Compound	Symmetry	System	Theory	Remark	Result
V2ReS3Se3	Cm	-	PBEsol+DMFT	-	maximum dynamically screened moment of a d shell in the paramagnetic state 0.398 Bohr magnetons; instantaneous d-shell moment (maximum over sites) 1.821 Bohr magnetons; effective mass enhancement 1.416
Ba3S7Sn2	P21/c, no. 14	-	r2SCAN+rVV10	-	n(Ba 5p) per atom summed over filled states 6.0; barycentre of the filled part of the Ba 5p band referenced to the valence band edge E_v -11.84 eV; n(Sn 5s) per atom summed over filled states 1.2; barycentre of the filled part of the Sn 5s band referenced to the valence band edge E_v -8.08 eV; n(Sn 5p) per atom summed over filled states 2.0; n(S 3p) per atom summed over filled states 5.0
Al2GaTe3	C2/m, no. 12	-	r2SCAN+rVV10	-	C44 11.5 GPa; C55 11.1 GPa; C66 16.3 GPa; C15 5.5 GPa; C25 5.4 GPa; C35 9.1 GPa
Au7Sr2Zn	P-4m2, no. 115	-	DFT (r2SCAN)	-	total DOS at the Fermi energy calculated with SOC 0.48 per eV per atom
Se4Sn3Sr	Pm, no. 6	-	r2SCAN + SOC	The undoped crystal's own electrons and holes change the coefficient by 10 μV/K or more up to 10¹⁸ per cm³ at 900 K, and the second set's often at heavier doping and lower temperature too. Those values hang on the gap, and on giving electrons and holes the same relaxation time. r2SCAN usually makes a gap too narrow. HSE06 gives these bands a gap of 0.83 eV	Seebeck coefficient S of the undoped material at 600 K -20 μV/K; Seebeck coefficient S of the undoped material at 900 K -39 μV/K
Al2Pd3Sr	P6/mmm, no. 191	-	DFT (r2SCAN)	-	orbital-resolved DOS at E_F for Sr 4d (eV⁻¹ per Sr atom) 0.17; orbital-resolved DOS at E_F for Pd 4d (eV⁻¹ per Pd atom) 0.096; orbital-resolved DOS at E_F for Al 3p (eV⁻¹ per Al atom) 0.28
BaMgO7P2	P21/c, no. 14	at 300 K	DFT (r2SCAN)	-	phonon frequency below which 50% of the heat is carried for a grain size of 100 nm 52 1/cm
NiPt3	Pmmn, no. 59	-	DFT (r2SCAN)	-	density of states at the Fermi level 1.15 per eV per atom
GaIrMnO6	C2/c, no. 15	at 300 K	r2SCAN+U	-	median group velocity of heat-carrying phonons along the direction of lowest thermal conductivity 2.0 km/s; τ_median of heat carriers along the axis of smallest κ 15 ps
Mg3O24P6V4	P-1, no. 2	-	r2SCAN+U	-	minimum P–O interatomic distance 1.49 angstrom; minimum V–O interatomic distance 1.90 angstrom; minimum Mg–O interatomic distance 1.99 angstrom
Zn2AlO2N	Cmc21	Mg on Al's site	r2SCAN with HSE06 band edges	further charges may be stable	number of unpaired electrons (q = 0) 1; number of unpaired electrons (q = -1) 0.00
ordered Zr2.5Ti0.5Sn	I4/mmm, no. 139	-	LAK	-	volume 22.7 Å3/atom